Computed values

r2SCAN+rVV10 predicts that C₁₀H₁₂N₂ (P2₁/c) has a volume of the conventional unit cell (Z = 2) of 400.3 Å³.